Simulation summary

| Formula | Symmetry | Theory | Result |
|---|---|---|---|
| Cl$_{5}$FRb$_{2}$U | Cm, #8 | r2SCAN+U shifted to the HSE06 gap | long-wavelength refractive index 1.63; ε$_{∞}$ 2.66; refractive index at 589 nm 1.65; Δn(λ → ∞) 0.024; 589 nm birefringence 0.026; Abbe's number 39 |
| O$_{8}$Sr$_{3}$Ti$_{2}$V | P$\bar{3}$m1, #164 | r2SCAN+U shifted to the HSE06 gap | long-wavelength refractive index 2.07; ε$_{∞}$ 4.30; refractive index at 589 nm 2.22; Δn(λ → ∞) 0.078; 589 nm birefringence 0.047; threshold energy for direct absorption of 1 per micrometer 2.74 eV |
| Er2CuB4O10 | P21/c | r2SCAN shifted to the HSE06 gap | long-wavelength refractive index 1.79; ε$_{∞}$ 3.22; refractive index at 589 nm 1.81; Δn(λ → ∞) 0.054; 589 nm birefringence 0.060; Abbe's number 61 |
| ternary skutterudite Rh2Ge3Se3 | R-3 | r2SCAN shifted to the HSE06 gap | long-wavelength refractive index 3.84; ε$_{∞}$ 14.7; refractive index at 589 nm 4.75; Δn(λ → ∞) 0.024; 589 nm birefringence 0.148; threshold energy for direct absorption of 1 per micrometer 1.07 eV |
| Na2TlFeO4 | P2/m | r2SCAN+U shifted to the HSE06 gap | long-wavelength refractive index 2.07; ε$_{∞}$ 4.28; refractive index at 589 nm 2.16; Δn(λ → ∞) 0.202; 589 nm birefringence 0.243; threshold energy for direct absorption of 1 per micrometer 3.34 eV |
| HgCoBr4 | P-42c | r2SCAN+U+rVV10 shifted to the HSE06 gap | long-wavelength refractive index 2.00; ε$_{∞}$ 4.02; refractive index at 589 nm 2.10; Δn(λ → ∞) 0.010; 589 nm birefringence 0.006; Abbe's number 12 |
| Br$_{3}$NdPm | C2/m, #12 | r2SCAN+rVV10 shifted to the HSE06 gap | long-wavelength refractive index 2.85; ε$_{∞}$ 8.12; refractive index at 589 nm 2.92; Δn(λ → ∞) 0.233; 589 nm birefringence 1.536; threshold energy for direct absorption of 1 per micrometer 1.11 eV |
| Ba$_{2}$MnO$_{6}$Ta | C2/c, #15 | r2SCAN+U shifted to the HSE06 gap | long-wavelength refractive index 2.18; ε$_{∞}$ 4.77; refractive index at 589 nm 2.30; Δn(λ → ∞) 0.025; 589 nm birefringence 0.059; threshold energy for direct absorption of 1 per micrometer 2.77 eV |
| Ba$_{3}$As$_{2}$ (barium arsenide) | I$\bar{4}$2d, #122 | r2SCAN+rVV10 shifted to the HSE06 gap | long-wavelength refractive index 3.11; ε$_{∞}$ 9.65; refractive index at 589 nm 3.62; Δn(λ → ∞) 0.247; 589 nm birefringence 0.035; threshold energy for direct absorption of 1 per micrometer 0.77 eV |
| C$_{5}$H$_{14}$AsNO$_{4}$ | P2$_{1}$, #4 | r2SCAN+rVV10 shifted to the HSE06 gap | long-wavelength refractive index 1.58; ε$_{∞}$ 2.50; refractive index at 589 nm 1.59; Δn(λ → ∞) 0.027; 589 nm birefringence 0.028; Abbe's number 68 |
| CdI | P$\bar{3}$m1, #164 | r2SCAN+rVV10 shifted to the HSE06 gap | long-wavelength refractive index 2.35; ε$_{∞}$ 5.50; refractive index at 589 nm 2.55; Δn(λ → ∞) 0.186; 589 nm birefringence 0.317; threshold energy for direct absorption of 1 per micrometer 2.63 eV |
| C$_{7}$H$_{11}$N$_{3}$O$_{2}$S | P$\bar{1}$, #2 | r2SCAN+rVV10 shifted to the HSE06 gap | long-wavelength refractive index 1.77; ε$_{∞}$ 3.14; refractive index at 589 nm 1.84; Δn(λ → ∞) 0.359; 589 nm birefringence 0.465; Abbe's number 14 |
| Br$_{4}$KMgTl | P2$_{1}$/m, #11 | r2SCAN shifted to the HSE06 gap + spin-orbit coupling | long-wavelength refractive index 1.83; ε$_{∞}$ 3.36; refractive index at 589 nm 1.88; Δn(λ → ∞) 0.037; 589 nm birefringence 0.041; Abbe's number 23 |
| La$_{2}$O$_{6}$PdSc | C2/m, #12 | r2SCAN shifted to the HSE06 gap | long-wavelength refractive index 2.30; ε$_{∞}$ 5.29; refractive index at 589 nm 2.48; Δn(λ → ∞) 0.138; 589 nm birefringence 0.360; threshold energy for direct absorption of 1 per micrometer 2.59 eV |
| Al$_{5}$La$_{2}$O$_{24}$Sr$_{6}$Ta$_{3}$ | R$\bar{3}$m, #166 | r2SCAN shifted to the HSE06 gap | long-wavelength refractive index 1.99; ε$_{∞}$ 3.96; refractive index at 589 nm 2.03; Δn(λ → ∞) 0.007; 589 nm birefringence 0.008; Abbe's number 40 |
| Sr2CuRhO5 | Cmc21 | r2SCAN shifted to the HSE06 gap | long-wavelength refractive index 2.99; ε$_{∞}$ 8.91; refractive index at 589 nm 2.18; Δn(λ → ∞) 0.933; 589 nm birefringence 0.652; threshold energy for direct absorption of 1 per micrometer 1.46 eV |